Compound  Space group  Theory  Result
Fe$_3$Co$_3$Ni$_2$  Pmmm, orthorhombic  EAM (force field)  unit cell volume 90.14 Å³; number of atoms in the cell 8; volume per atom 11.27 Å³
AgCuIn  F-43m, cubic  revPBE  cell volume V 248.2 Å³; number of formula units Z 4